{"compound": "Ca2MnAlS5", "space_group": "Cmc21", "method": "r2SCAN", "convex hull distance ΔE_hull [meV/atom]": 69, "cohesion energy [eV atom⁻¹]": 4.51, "calculated density [g/cm3]": 2.86}
{"compound": "CsTlIrF6", "space_group": "P312", "method": "r2SCAN shifted to the HSE06 gap", "RI at 589 nm (polarization ⊥ c)": 1.35, "refractive index nc at 589 nm": 1.56}
{"compound": "Ba3Au4Bi2", "space_group": "C2/m", "method": "r2SCAN+rVV10", "electron occupation of the 5p subshell per barium atom": 6.0, "occupied Ba 5p band center relative to the Fermi level [eV]": -13.60, "electron occupation of the 5d subshell per gold atom": 9.8, "occupied Au 5d band center relative to the Fermi level [eV]": -4.12, "electron occupation of the 6s subshell per bismuth atom": 1.8, "occupied Bi 6s band center relative to the Fermi level [eV]": -10.64}
{"compound": "NiSiTe", "space_group": "Pca2_1", "system": "conduction-band electrons", "method": "HSE06 with spin–orbit coupling", "maximum power factor divided by relaxation time at 300 K [×10¹⁰ W/(m K² s)]": 1.7, "maximum power factor divided by relaxation time at 600 K [×10¹⁰ W/(m K² s)]": 6.6, "maximum power factor divided by relaxation time at 900 K [×10¹⁰ W/(m K² s)]": 10}
{"compound": "TcHICl6", "space_group": "P1", "method": "r2SCAN+rVV10", "electron effective mass mn* (density of states) [mₑ]": 12, "Nc at 300 K [cm⁻³]": 1.1e+21, "spacing of the two lowest conduction bands in the spin channel of the CBM [eV]": 0.06, "effective mass (holes) [mₑ]": 17, "m*_DOS,h [mₑ]": 12, "hole effective density of states (Nv) at 300 K [cm⁻³]": 1e+21}
{"compound": "LaIn3S6", "space_group": "P2_1/m", "method": "r2SCAN", "bulk elastic modulus [GPa]": 68}
{"compound": "Bi2S1.875Se1.125", "space_group": "Pnma", "system": "random alloy", "method": "HSE06", "calculated Eg (with SOC) [eV]": 1.34, "calculated smallest valence-to-conduction band separation at the same k-point [eV]": 1.86, "calculated band-gap bowing [eV]": 0.21}
{"compound": "LuCoC2", "space_group": "Amm2", "system": "+0.75% shear strain between [001] and [010]", "method": "PET-OMat-S (machine-learned potential)", "lowest ω_opt(Γ) (< 0 if imaginary) [cm-1]": 170.4}
{"compound": "Ti2CuZn", "space_group": "P4/mmm", "method": "r2SCAN", "ε″ (interband, 0.5 eV)": 56, "ε″ (interband, 0.75 eV)": 30, "ε″ (interband, 1 eV)": 29, "ε″ (interband, 1.25 eV)": 26, "ε″ (interband, 1.5 eV)": 24, "ε″ (interband, 2 eV)": 19}
{"compound": "PbGaO(BO3)", "space_group": "Pnma", "method": "r2SCAN", "static dielectric constant κ": 12.5}
{"compound": "Sc2Ru3Ir", "space_group": "P63/mmc", "method": "r2SCAN", "ρλ product along the least favorable axis [×10⁻¹⁶ Ω m²]": 15.9}
{"compound": "BaCuGe", "space_group": "Pnma", "method": "r2SCAN", "electric field gradient Vzz at Ba [×10²¹ V/m²]": -7.06, "electric field gradient asymmetry η at the barium nucleus": 0.60, "absolute value of eQV_zz/h at the barium nucleus [MHz]": 40.3, "highest nuclear quadrupole resonance frequency of barium [MHz]": 21.3, "electric field gradient Vzz at Cu [×10²¹ V/m²]": 2.69, "electric field gradient asymmetry η at the copper nucleus": 1}
{"compound": "amorphous Ge17Sb8Se75", "method": "r2SCAN+rVV10", "remark": "a learned potential made the glass", "mass density (ρ) [g/cm3]": 4.417, "E-modulus [GPa]": 14.900, "average atomic coordination": 2.427, "average bond length d_avg [angstrom]": 2.425, "formation energy per atom [eV atom⁻¹]": -0.122}
{"compound": "Zr2GeAs3", "space_group": "P-4m2", "method": "r2SCAN", "ε″ (interband, 3 eV)": 19, "ε″ (interband, 5 eV)": 15}
{"compound": "Th2Pt4BeSi3", "space_group": "P-4m2", "method": "r2SCAN", "average volume of thorium atoms by Bader partitioning [Å^3]": 20.7, "average volume of platinum atoms by Bader partitioning [Å^3]": 23.8, "average volume of beryllium atoms by Bader partitioning [Å^3]": 3.2, "average volume of silicon atoms by Bader partitioning [Å^3]": 11.8}
{"compound": "BiSiTe3", "space_group": "R-3", "system": "positive charge carriers (holes)", "method": "HSE06 with spin–orbit coupling", "max. power factor/τ (Seebeck magnitude ≥ 100 μV/K, T = 300 K) [×10¹⁰ W/(m K² s)]": 4.2}
{"compound": "PdAl2Cl8", "space_group": "P2_1/c", "method": "r2SCAN+rVV10", "calculated smallest valence-to-conduction band separation at the same k-point [eV]": 1.68}
{"compound": "TlTaS3", "space_group": "Pnma", "system": "H interstitial defect", "method": "HSE06", "(0/+) level relative to the valence band maximum [eV]": 1.09, "(0/+) level's depth below the conduction band minimum [eV]": 0.00}
{"compound": "TiNb2S6", "space_group": "C2/m", "method": "r2SCAN+rVV10", "46 component of the elastic stiffness tensor in Voigt notation [GPa]": 24.2}
{"compound": "Sr2FeScO5", "space_group": "Cmc2_1", "method": "r2SCAN+U", "net magnetization [μB/atom]": 0.00}
{"compound": "LaYO2", "space_group": "R-3m", "system": "(11-23) surface plane", "method": "r2SCAN", "E_vac − EF [eV]": 2.41}
{"compound": "Sr3ZnIrO6", "space_group": "C2/c", "method": "r2SCAN", "convex hull distance ΔE_hull [meV/atom]": 0.0, "cohesion energy [eV atom⁻¹]": 5.08, "calculated density [g/cm3]": 6.83, "DFT+SOC formation energy [eV atom⁻¹]": -2.270}
{"compound": "Mn2CoGa", "space_group": "Imm2", "system": "(001) surface plane, Ga-terminated, with Mn beneath", "method": "r2SCAN", "E_vac − EF [eV]": 4.49}
{"compound": "Fe2Pd(P2O7)2", "space_group": "P21/c", "method": "r2SCAN+U", "electric field gradient Vzz at Fe [×10²¹ V/m²]": 2.70, "electric field gradient asymmetry η at the iron nucleus": 0.54}